At the r2SCAN level, In2GaAlP3Sb (space group Pmm2) shows an energy of mixing from Ga3AlP3Sb and In3AlP3Sb in the Pmm2 structure of 7.165 meV/atom.